Compound & Symmetry & System & Method & Result \\
\hline
zirconium(IV) sulfate & Pnma & T/K = 300 & DFT-r2SCAN & ω at 90% κ$_{ph}$ accumulation (100 nm grains) 331 cm⁻¹ \\
ordered AgGa$_{0.5}$Al$_{0.5}$S$_2$ & I$\bar{4}$ & T/K = 300 & DFT-r2SCAN & ω at 50% κ$_{ph}$ accumulation (100 nm grains) 39 cm⁻¹; ω at 90% κ$_{ph}$ accumulation (100 nm grains) 128 cm⁻¹ \\
MnSrN$_2$ & P2$_1$/c & T/K = 300 & DFT-r2SCAN & ω at 50% κ$_{ph}$ accumulation (100 nm grains) 65 cm⁻¹; ω at 90% κ$_{ph}$ accumulation (100 nm grains) 224 cm⁻¹ \\
YMoN3 & C2/c & at 600 K & DFT-r2SCAN & ω at 50% κ$_{ph}$ accumulation (100 nm grains) 72 cm⁻¹; ω at 90% κ$_{ph}$ accumulation (100 nm grains) 231 cm⁻¹ \\
minrecordite CaZnC$_2$O$_6$ & - & T/K = 300 & DFT-r2SCAN & ω at 50% κ$_{ph}$ accumulation (100 nm grains) 90 cm⁻¹; ω at 90% κ$_{ph}$ accumulation (100 nm grains) 210 cm⁻¹ \\
IrRuSrO$_6$ & P312 & T/K = 600 & DFT-r2SCAN & ω at 50% κ$_{ph}$ accumulation (100 nm grains) 67 cm⁻¹; ω at 90% κ$_{ph}$ accumulation (100 nm grains) 201 cm⁻¹ \\
SrTe$_2$ & I4/mcm & T/K = 300 & r2SCAN+rVV10 & ω at 50% κ$_{ph}$ accumulation (100 nm grains) 49 cm⁻¹; ω at 90% κ$_{ph}$ accumulation (100 nm grains) 90 cm⁻¹ \\
GdKTe$_4$ & P4/nbm & T/K = 600 & r2SCAN+rVV10 & ω at 50% κ$_{ph}$ accumulation (100 nm grains) 39 cm⁻¹; ω at 90% κ$_{ph}$ accumulation (100 nm grains) 86 cm⁻¹ \\
ordered CdSnSb$_{1.5}$As$_{0.5}$ & C2 & T/K = 300 & r2SCAN+rVV10 & ω at 50% κ$_{ph}$ accumulation (100 nm grains) 39 cm⁻¹; ω at 90% κ$_{ph}$ accumulation (100 nm grains) 94 cm⁻¹ \\
MgSrBaSbP & Cmc2$_1$ & T/K = 300 & r2SCAN+rVV10 & ω at 50% κ$_{ph}$ accumulation (100 nm grains) 53 cm⁻¹; ω at 90% κ$_{ph}$ accumulation (100 nm grains) 161 cm⁻¹ \\
NbCu$_3$Te$_2$Se$_2$ & Cmm2 & T/K = 300 & r2SCAN+rVV10 & ω at 50% κ$_{ph}$ accumulation (100 nm grains) 45 cm⁻¹; ω at 90% κ$_{ph}$ accumulation (100 nm grains) 80 cm⁻¹ \\
kagome-staircase manganese orthovanadate & - & T/K = 300 & r2SCAN+U & ω at 50% κ$_{ph}$ accumulation (100 nm grains) 72 cm⁻¹; ω at 90% κ$_{ph}$ accumulation (100 nm grains) 187 cm⁻¹ \\